Computed values

r2SCAN meta-GGA predicts that PaSiB (#187) has a resistivity times mean free path along worst axis of 16.0 ×10⁻¹⁶ Ω m².

r2SCAN meta-GGA predicts that Cd3Mg2Se2Te3 (R3m) has a lowest optical phonon at the zone centre (negative if imaginary) of 22.23 cm⁻¹.